First-principles data

- Cr3FeAl4 [P4/mmm]: r²SCAN (remark: not the ground state) lowest Γ-point phonon frequency excluding acoustic modes (imaginary reported as negative) 119.3 cm^-1
- N2H7I [Pbcn]: r2SCAN+rVV10 N–H nearest-neighbor distance 1.02 Å, H–I nearest-neighbor distance 2.72 Å
- La2P [Pnnm]: PBEsol bulk modulus B0 36 GPa
- In4BiP3 [Amm2]: r2SCAN+rVV10 cutoff MFP giving half of the total lattice thermal conductivity at 300 K by the BTE with the r2SCAN meta-GGA 40.5 nm, τ_4ph⁻¹/τ_tot⁻¹ for heat-carrying modes (r2SCAN-BTE, T = 300 K) 22.8 %